Calculated properties

| compound | symmetry | theory | remark | ω_max(Γ) [cm^-1] |
|---|---|---|---|---|
| Ag2Na4PSb | Amm2, orthorhombic | PET-OMat-S (machine-learned potential) | without LO-TO splitting | 288 |
| VCoS3 | P21/m, monoclinic | r2SCAN+rVV10 | without LO-TO splitting | 413 |
| Tl2GeO3 | Cmc21, orthorhombic | r2SCAN+rVV10 | without LO-TO splitting | 791 |
| RuP3O9 | P21/c, monoclinic | DFT-r2SCAN | without LO-TO splitting | 1304 |